TASK predicts that Ga2BiSbO8 (Immm) has a m_h* (harmonic average over directions) of 1.388 m₀.
r2SCAN+D3(BJ) predicts that InScN2 (P4/nmm) has a m_h* (harmonic average over directions) of 0.503 m₀.
r2SCAN+D3(BJ) gives ScOF (Pmmn) (remark: doubtful) a m_h* (harmonic average over directions) of 1.452 m₀.
PBEsol gives Li4TeSeO8 (P2221) (remark: doubtful) a m_h* (harmonic average over directions) of 3.556 m₀.
PBEsol predicts that Sn2CdPbSe2S2 (C2/m) (remark: doubtful: the gap is so narrow that the bands may be inverted) has a m_h* (harmonic average over directions) of 0.230 m₀.
r²SCAN predicts that BaSr3Zr4O12 (P-42m) (remark: doubtful) has a m_h* (harmonic average over directions) of 2.971 m₀.
r²SCAN predicts that Ca3SnO5 (I4/mcm) has a m_h* (harmonic average over directions) of 2.033 m₀.
r²SCAN predicts that Zn2BeMgSe4 (Ama2) has a m_h* (harmonic average over directions) of 0.377 m₀ and an energy per atom referenced to the I-42m atomic arrangement of 11.21 meV per atom.